Task: estimate the HSE result for Ba2SrZrAl2O9 [P-3m1].
Answer: volume of the unit cell 187.6 Å³ and number of formula units Z 1

Task: estimate the r²SCAN result for SrMo<sub>2</sub>As<sub>2</sub> [I4/mmm].
Answer: cell volume (10 atoms) 211.0 Å³ and volume per atom 21.10 Å³

Task: estimate the r²SCAN result for Y<sub>3</sub>Co<sub>2</sub>Zn<sub>4</sub> [C2/m].
Answer: unit cell volume 346.9 Å³ and number of atoms in the cell 18

Task: estimate the SevenNet-l3i5 (machine-learned potential) result for TaGe [I4<sub>1</sub>md] (remark: doubtful: it relaxed to a cell whose proportions differ from the given one's by over 8%).
Answer: cell volume V 142.6 Å³, number of atoms in the cell 8 and volume per atom 17.83 Å³

Task: estimate the HISS result for InB<sub>3</sub>P<sub>3</sub>Sb [R3m].
Answer: cell volume V (hexagonal axes, Z = 3) 385.8 Å³

Task: estimate the GGA-PBEsol result for GaLu<sub>3</sub>O<sub>6</sub> [R3].
Answer: conventional cell volume (hexagonal axes, 30 atoms) 365.4 Å³

Q: What does PET-MAD-S 1.6 (machine-learned potential) give for LaH<sub>2</sub>F [P6<sub>3</sub>mc]?
A: The cell volume (Z = 2) is 101.2 Å³.

Q: What does r²SCAN give for Al<sub>2</sub>IrO<sub>6</sub> [P4<sub>2</sub>/mnm]?
A: The volume of the conventional unit cell is 170.5 Å³ and the number of atoms in the cell is 18.

Q: What does r²SCAN give for SrY<sub>2</sub>RhO<sub>6</sub> [P2<sub>1</sub>/c]?
A: The volume of the unit cell (Z = 2) is 272.8 Å³.

Task: estimate the r²SCAN result for gadolinium molybdate (Gd<sub>2</sub>Mo<sub>3</sub>O<sub>12</sub>) [P-42<sub>1</sub>m].
Answer: conventional cell volume (Z = 2) 590.2 Å³ and volume per atom 17.36 Å³

Task: estimate the r2SCAN+D4 result for silver bismuth sulphide (AgBiS<sub>2</sub>) [R-3m].
Answer: unit cell volume (hexagonal axes, Z = 3) 263.0 Å³ and volume per atom 21.92 Å³

Q: What does r²SCAN give for AlRu [R-3m]?
A: The unit cell volume (hexagonal axes) is 83.28 Å³, the number of atoms in the cell is 6 and the volume per atom is 13.88 Å³.

Task: estimate the PET-OMat-S (machine-learned potential) result for SrCdZn [P4/nmm] (remark: doubtful: it relaxed to a cell whose proportions differ from the given one's by over 8%).
Answer: cell volume V 167.7 Å³ and number of formula units Z 2

Task: estimate the rVV10 result for AsSeCl [P3m1].
Answer: unit-cell volume (Z = 1) 73.95 Å³

Q: What does B3LYP give for Tl<sub>2</sub>CaPbBr<sub>6</sub> [Fm-3m]?
A: The unit cell volume (40 atoms) is 1642 Å³.

Task: estimate the GGA-PBEsol result for Pd<sub>3</sub>NiSn<sub>2</sub>Sb<sub>6</sub> [R-3].
Answer: cell volume V (hexagonal axes, 36 atoms) 792.4 Å³

Q: What does r²SCAN give for La4RhO7 [C2/m]?
A: The unit-cell volume (24 atoms) is 371.3 Å³ and the volume per atom is 15.47 Å³.

Q: What does r²SCAN give for W<sub>5</sub>Os<sub>2</sub>Ir<sub>5</sub> [P2/m]?
A: The volume of the conventional unit cell (24 atoms) is 353.5 Å³.

Q: What does GGA-PBEsol give for PbMg<sub>2</sub>N<sub>2</sub> [P-3m1]?
A: The unit cell volume is 72.07 Å³ and the number of atoms in the cell is 5.

Q: What does r²SCAN give for NiAu<sub>8</sub> [I4/mmm]?
A: The cell volume is 302.9 Å³, the number of formula units Z is 2 and the volume per atom is 16.83 Å³.

Task: estimate the r2SCAN+D3(BJ) result for TaSn<sub>3</sub>Te<sub>8</sub> [P-3m1].
Answer: conventional cell volume 376.6 Å³, number of formula units Z 1 and volume per atom 31.39 Å³

Task: estimate the r²SCAN result for CuAl [Pmmn].
Answer: volume of the unit cell (Z = 2) 52.72 Å³

Q: What does r²SCAN give for Ta<sub>4</sub>CrSi<sub>3</sub> [I4/mcm]?
A: The unit cell volume is 483.2 Å³, the number of atoms in the cell is 32 and the volume per atom is 15.10 Å³.

Task: estimate the optB86b-vdW result for palladous chloride (PdCl<sub>2</sub>) [C2/m].
Answer: unit cell volume (6 atoms) 139.5 Å³

Q: What does HSE give for CuNb<sub>3</sub>O<sub>8</sub> [P2<sub>1</sub>/c]?
A: The conventional cell volume (48 atoms) is 564.0 Å³ and the volume per atom is 11.75 Å³.

Q: What does GGA-PBEsol give for Zr<sub>3</sub>Al [Pm-3m]?
A: The conventional cell volume (Z = 1) is 81.06 Å³.

Q: What does r²SCAN give for K3Rh3TeSe5 [Cm]?
A: The unit-cell volume is 569.5 Å³, the number of formula units Z is 2 and the volume per atom is 23.73 Å³.

Q: What does r2SCAN+rVV10 give for 2H-niobium(IV) sulfide?
A: The unit cell volume is 127.6 Å³, the number of formula units Z is 2 and the volume per atom is 21.27 Å³.

Task: estimate the GGA-PBEsol result for WC-type chromium monocarbide.
Answer: cell volume V (2 atoms) 16.09 Å³

Task: estimate the GGA-PBEsol result for SrTiPt<sub>2</sub>Sn [I-4m2].
Answer: unit-cell volume 211.0 Å³ and number of formula units Z 2

Task: estimate the r²SCAN result for 2H-LiNbS<sub>2</sub> [P6<sub>3</sub>/mmc].
Answer: volume of the unit cell (8 atoms) 127.8 Å³ and volume per atom 15.97 Å³

Q: What does r2SCAN+rVV10 give for HgZn<sub>4</sub>S<sub>2</sub>Te<sub>3</sub> [R3m]?
A: The unit cell volume (hexagonal axes) is 769.5 Å³ and the number of atoms in the cell is 30.